{"compound": "monoclinic MnNiSb6", "space_group": "C2/m", "method": "GGA-PBE", "unit-cell volume (Z = 4) [Å³]": 794.6}
{"compound": "rhombohedral Pa3AsN4", "space_group": "R-3m", "method": "r²SCAN", "volume of the conventional unit cell (hexagonal axes, Z = 6) [Å³]": 783.8}
{"compound": "rhombohedral LaScO2", "space_group": "R-3m", "method": "GGA-PBEsol", "unit cell volume (hexagonal axes, 12 atoms) [Å³]": 228.4, "volume per atom [Å³]": 19.03}
{"compound": "low-temperature LaIr2Si2", "method": "GGA-PBE", "unit cell volume [Å³]": 177.9, "number of formula units Z": 2}
{"compound": "trigonal Cs3BiSbCl9", "space_group": "P3m1", "method": "PET-MAD-S 1.6 (machine-learned potential)", "cell volume (14 atoms) [Å³]": 481.1}
{"compound": "Mg2SSe", "space_group": "P-4m2", "method": "PBE+D4", "volume of the unit cell [Å³]": 98.82, "number of formula units Z": 1, "volume per atom [Å³]": 24.70}
{"compound": "tetragonal Ti3MoRu2", "space_group": "P4/mmm", "method": "SG4", "unit cell volume (6 atoms) [Å³]": 87.33, "volume per atom [Å³]": 14.55}
{"compound": "rhombohedral HgC2S2O6F6", "space_group": "R-3", "method": "HSE06+D3", "volume of the conventional unit cell (hexagonal axes, 51 atoms) [Å³]": 736.4}
{"compound": "monoclinic Sc3GaAl2N6", "space_group": "Cm", "method": "GGA-PBEsol", "volume of the conventional unit cell (24 atoms) [Å³]": 288.5, "volume per atom [Å³]": 12.02}
{"compound": "orthorhombic K2P2SO5", "space_group": "Imm2", "method": "SevenNet-l3i5 (machine-learned potential)", "unit cell volume (Z = 2) [Å³]": 441.7, "volume per atom [Å³]": 22.09}
{"compound": "orthorhombic Pb2GeSiO8", "space_group": "Pmmm", "method": "GGA-PBE", "cell volume [Å³]": 143.2, "number of atoms in the cell": 12}
{"compound": "hexagonal Ge2Si", "space_group": "P-62m", "method": "GGA-PBEsol", "cell volume V (Z = 3) [Å³]": 157.5}
{"compound": "tetragonal BiSc8S4", "space_group": "I4/m", "method": "r²SCAN+rVV10", "cell volume V (26 atoms) [Å³]": 537.2, "volume per atom [Å³]": 20.66}
{"compound": "tetragonal CaMgZn2Al", "space_group": "I-4m2", "method": "GGA-PBEsol", "cell volume (10 atoms) [Å³]": 202.2}
{"compound": "rhombohedral Sc2TeI2", "space_group": "R-3m", "method": "r²SCAN+rVV10", "unit cell volume (hexagonal axes) [Å³]": 455.1, "number of formula units Z": 3}
{"compound": "tetragonal Pd2NiSn", "space_group": "P4/nmm", "method": "HSE12", "cell volume V (Z = 2) [Å³]": 118.0}
{"compound": "cubic NaPF6 (sodium hexafluorophosphate)", "space_group": "Fm-3m", "method": "MACE-MPA-0 (machine-learned potential)", "unit-cell volume [Å³]": 494.5, "number of atoms in the cell": 32}
{"compound": "cubic CaO (burnt lime)", "space_group": "Pm-3m", "method": "r²SCAN", "volume of the unit cell [Å³]": 24.68, "number of formula units Z": 1}
{"compound": "rhombohedral Sc2GeTe", "space_group": "R-3m", "method": "r²SCAN", "volume of the unit cell (hexagonal axes) [Å³]": 280.7, "number of formula units Z": 3}
{"compound": "TiCoAl", "space_group": "Cmcm", "method": "r²SCAN", "unit cell volume [Å³]": 161.5, "number of atoms in the cell": 12}
{"compound": "La2Ir2CuSi3", "space_group": "Amm2", "method": "r²SCAN", "unit-cell volume [Å³]": 300.8, "number of atoms in the cell": 16}
{"compound": "cubic NbNiGe", "space_group": "F-43m", "method": "DFT-LDA", "unit cell volume [Å³]": 179.4, "number of formula units Z": 4}
{"compound": "PtBiSb", "space_group": "P213", "method": "r²SCAN", "cell volume (12 atoms) [Å³]": 292.4, "volume per atom [Å³]": 24.37}
{"compound": "tetragonal K2NiF4 (dipotassium nickel tetrafluoride)", "space_group": "I4/mmm", "method": "r²SCAN+U", "unit-cell volume (14 atoms) [Å³]": 209.7}